Simulation summary

Task: estimate the r2SCAN meta-GGA result for FeRuP4 [P2/m] (at 300 K).
Answer: κ$_{ph}$ 44 W/(m K), lattice contribution to thermal conductivity in the isotopically pure limit 47 W/(m K), lattice thermal conductivity of a polycrystal with 100 nm grains 25 W/(m K), thermal diffusivity α (lattice only) 18 mm²/s, constant-volume heat capacity 2.49 MJ/(m³ K) and heat-capacity-weighted relative anharmonic linewidth (% of phonon frequency) 0.29

Task: estimate the r2SCAN meta-GGA result for Sr4Zr4O11 [P1] (at 300 K).
Answer: κ$_{ph}$ 2.3 W/(m K), lattice contribution to thermal conductivity in the isotopically pure limit 2.3 W/(m K), lattice thermal conductivity of a polycrystal with 100 nm grains 1.9 W/(m K), thermal diffusivity α (lattice only) 0.96 mm²/s, constant-volume heat capacity 2.36 MJ/(m³ K) and heat-capacity-weighted relative anharmonic linewidth (% of phonon frequency) 4.6

Task: estimate the r2SCAN+U result for Sr$_6$Ni$_5$O$_{15}$ [#155] (at 600 kelvin).
Answer: lattice thermal conductivity κ$_L$ in the a direction 1.1 W/(m K), phonon thermal conductivity along b 1.1 W/(m K) and κ$_{lat}$ (c axis) 2.1 W/(m K)

Task: estimate the r2SCAN meta-GGA result for orthorhombic Y$_3$Ge$_5$ (at 600 kelvin) (remark: metallic, and in good metals electrons carry most of the heat; by r2SCAN, their part is 6 W/(m K) at 300 K; the lattice part leaves out scattering by electrons, so may be too high).
Answer: κ$_{ph}$ 0.85 W/(m K), lattice contribution to thermal conductivity in the isotopically pure limit 0.85 W/(m K), lattice thermal conductivity of a polycrystal with 100 nm grains 0.77 W/(m K), thermal diffusivity α (lattice only) 0.44 mm²/s, constant-volume heat capacity 1.91 MJ/(m³ K) and heat-capacity-weighted relative anharmonic linewidth (% of phonon frequency) 6.5

Q: What does r2SCAN meta-GGA give for alpha-Na2PtO3 [C2/c] (at 300 K)?
A: The κ$_{ph}$ is 9.9 W/(m K), the lattice contribution to thermal conductivity in the isotopically pure limit is 10 W/(m K), the lattice thermal conductivity of a polycrystal with 100 nm grains is 7.0 W/(m K), the thermal diffusivity α (lattice only) is 3.4 mm²/s, the constant-volume heat capacity is 2.92 MJ/(m³ K) and the heat-capacity-weighted relative anharmonic linewidth (% of phonon frequency) is 1.1.

Q: What does r2SCAN meta-GGA give for Zn$_2$SiSe$_4$ [#121] (at 600 kelvin)?
A: The κ$_{ph}$ is 3.5 W/(m K), the lattice contribution to thermal conductivity in the isotopically pure limit is 3.5 W/(m K), the lattice thermal conductivity of a polycrystal with 100 nm grains is 2.2 W/(m K), the thermal diffusivity α (lattice only) is 2.1 mm²/s, the constant-volume heat capacity is 1.69 MJ/(m³ K) and the heat-capacity-weighted relative anharmonic linewidth (% of phonon frequency) is 2.5.

Task: estimate the r2SCAN+rVV10 result for GaSe (gallium selenide) [#12] (at 600 kelvin).
Answer: κ$_{ph}$ 3.7 W/(m K), lattice contribution to thermal conductivity in the isotopically pure limit 3.7 W/(m K), lattice thermal conductivity of a polycrystal with 100 nm grains 2.5 W/(m K), thermal diffusivity α (lattice only) 2.2 mm²/s, constant-volume heat capacity 1.65 MJ/(m³ K) and heat-capacity-weighted relative anharmonic linewidth (% of phonon frequency) 1.8

Q: What does r2SCAN+rVV10 give for AgInSiSe$_4$ [#82] (at 300 kelvin)?
A: The lattice thermal conductivity κ$_L$ in the a direction is 2.1 W/(m K), the phonon thermal conductivity along b is 2.1 W/(m K) and the κ$_{lat}$ (c axis) is 1.9 W/(m K).

Task: estimate the r2SCAN meta-GGA result for γ-lithium metaborate (at 300 kelvin).
Answer: κ$_{ph}$ 36 W/(m K), lattice contribution to thermal conductivity in the isotopically pure limit 37 W/(m K), lattice thermal conductivity of a polycrystal with 100 nm grains 20 W/(m K), thermal diffusivity α (lattice only) 11 mm²/s, constant-volume heat capacity 3.11 MJ/(m³ K) and heat-capacity-weighted relative anharmonic linewidth (% of phonon frequency) 0.78

Task: estimate the r2SCAN meta-GGA result for CuGaSeS [#9] (at 300 kelvin).
Answer: lattice thermal conductivity κ$_L$ in the a direction 7.5 W/(m K), phonon thermal conductivity along b 6.5 W/(m K) and κ$_{lat}$ (c axis) 8.0 W/(m K)

Task: estimate the r2SCAN meta-GGA result for MgPdF$_6$ [#148] (at 600 kelvin).
Answer: lattice thermal conductivity κ$_L$ in the a direction 4.2 W/(m K), phonon thermal conductivity along b 4.2 W/(m K) and κ$_{lat}$ (c axis) 6.0 W/(m K)

Task: estimate the r2SCAN+rVV10 result for SrMgSe$_2$ [#166] (at 300 kelvin).
Answer: lattice thermal conductivity κ$_L$ in the a direction 3.3 W/(m K), phonon thermal conductivity along b 3.3 W/(m K) and κ$_{lat}$ (c axis) 4.9 W/(m K)

Q: What does r2SCAN+rVV10 give for SeS (selenium monosulfide) [#1] (at 300 kelvin)?
A: The κ$_{ph}$ is 1.1 W/(m K), the lattice contribution to thermal conductivity in the isotopically pure limit is 1.1 W/(m K), the lattice thermal conductivity of a polycrystal with 100 nm grains is 0.94 W/(m K), the thermal diffusivity α (lattice only) is 0.77 mm²/s, the constant-volume heat capacity is 1.48 MJ/(m³ K) and the heat-capacity-weighted relative anharmonic linewidth (% of phonon frequency) is 4.7.

Q: What does r2SCAN meta-GGA give for Sr$_5$Ag$_2$O$_8$ [#139] (at 300 kelvin)?
A: The κ$_{ph}$ is 4.5 W/(m K), the lattice contribution to thermal conductivity in the isotopically pure limit is 4.5 W/(m K), the lattice thermal conductivity of a polycrystal with 100 nm grains is 3.3 W/(m K), the thermal diffusivity α (lattice only) is 1.9 mm²/s, the constant-volume heat capacity is 2.36 MJ/(m³ K) and the heat-capacity-weighted relative anharmonic linewidth (% of phonon frequency) is 2.8.

Q: What does r2SCAN meta-GGA give for Ca$_3$P$_4$ [#43] (at 600 kelvin)?
A: The κ$_{ph}$ is 1.8 W/(m K), the lattice contribution to thermal conductivity in the isotopically pure limit is 1.8 W/(m K), the lattice thermal conductivity of a polycrystal with 100 nm grains is 1.5 W/(m K), the thermal diffusivity α (lattice only) is 1.0 mm²/s, the constant-volume heat capacity is 1.81 MJ/(m³ K) and the heat-capacity-weighted relative anharmonic linewidth (% of phonon frequency) is 4.3.

Task: estimate the r2SCAN meta-GGA result for HoWB4 [Pbam] (at 300 K).
Answer: lattice thermal conductivity κ$_L$ in the a direction 38 W/(m K), phonon thermal conductivity along b 33 W/(m K) and κ$_{lat}$ (c axis) 46 W/(m K)

Task: estimate the r2SCAN+U result for La2CrSbO7 [Imma] (at 300 K).
Answer: κ$_{ph}$ 4.3 W/(m K), lattice contribution to thermal conductivity in the isotopically pure limit 4.3 W/(m K), lattice thermal conductivity of a polycrystal with 100 nm grains 3.0 W/(m K), thermal diffusivity α (lattice only) 1.7 mm²/s, constant-volume heat capacity 2.45 MJ/(m³ K) and heat-capacity-weighted relative anharmonic linewidth (% of phonon frequency) 2.5

Q: What does r2SCAN meta-GGA give for CuZnPdO$_4$ [#74] (at 600 kelvin)?
A: The lattice thermal conductivity κ$_L$ in the a direction is 11 W/(m K), the phonon thermal conductivity along b is 14 W/(m K) and the κ$_{lat}$ (c axis) is 8.7 W/(m K).

Q: What does r2SCAN meta-GGA give for ZrCoAs [#216] (at 300 kelvin)?
A: The κ$_{ph}$ is 23 W/(m K), the lattice contribution to thermal conductivity in the isotopically pure limit is 24 W/(m K), the lattice thermal conductivity of a polycrystal with 100 nm grains is 15 W/(m K), the thermal diffusivity α (lattice only) is 9.9 mm²/s, the constant-volume heat capacity is 2.34 MJ/(m³ K) and the heat-capacity-weighted relative anharmonic linewidth (% of phonon frequency) is 0.43.

Task: estimate the r2SCAN meta-GGA result for Co21Ga2B6 [Fm-3m] (at 300 K) (remark: metallic, and in good metals electrons carry most of the heat; the lattice part leaves out scattering by electrons, so may be too high).
Answer: κ$_{ph}$ 4.1 W/(m K), lattice contribution to thermal conductivity in the isotopically pure limit 4.3 W/(m K), lattice thermal conductivity of a polycrystal with 100 nm grains 3.1 W/(m K), thermal diffusivity α (lattice only) 1.1 mm²/s, constant-volume heat capacity 3.66 MJ/(m³ K) and heat-capacity-weighted relative anharmonic linewidth (% of phonon frequency) 1.3

Q: What does r2SCAN meta-GGA give for BiScO$_4$ [#65] (at 300 kelvin)?
A: The κ$_{ph}$ is 23 W/(m K), the lattice contribution to thermal conductivity in the isotopically pure limit is 23 W/(m K), the lattice thermal conductivity of a polycrystal with 100 nm grains is 13 W/(m K), the thermal diffusivity α (lattice only) is 9.1 mm²/s, the constant-volume heat capacity is 2.51 MJ/(m³ K) and the heat-capacity-weighted relative anharmonic linewidth (% of phonon frequency) is 1.3.

Task: estimate the r2SCAN meta-GGA result for Ba$_3$Al$_{10}$TiO$_{20}$ [#12] (at 300 kelvin).
Answer: lattice thermal conductivity κ$_L$ in the a direction 4.5 W/(m K), phonon thermal conductivity along b 3.4 W/(m K) and κ$_{lat}$ (c axis) 4.9 W/(m K)

Q: What does r2SCAN meta-GGA give for NaEuAsS$_4$ [#40] (at 300 kelvin)?
A: The κ$_{ph}$ is 0.58 W/(m K), the lattice contribution to thermal conductivity in the isotopically pure limit is 0.58 W/(m K), the lattice thermal conductivity of a polycrystal with 100 nm grains is 0.49 W/(m K), the thermal diffusivity α (lattice only) is 0.37 mm²/s, the constant-volume heat capacity is 1.58 MJ/(m³ K) and the heat-capacity-weighted relative anharmonic linewidth (% of phonon frequency) is 5.7.

Task: estimate the r2SCAN+U result for CaNi$_2$O$_4$ [#13] (at 300 kelvin).
Answer: κ$_{ph}$ 7.3 W/(m K), lattice contribution to thermal conductivity in the isotopically pure limit 7.3 W/(m K), lattice thermal conductivity of a polycrystal with 100 nm grains 5.1 W/(m K), thermal diffusivity α (lattice only) 2.6 mm²/s, constant-volume heat capacity 2.81 MJ/(m³ K) and heat-capacity-weighted relative anharmonic linewidth (% of phonon frequency) 2.0